## HfZr2S3Se3 in R3
DFT (LDA) results
reciprocal of the direction-averaged inverse hole effective mass: 0.275 m_0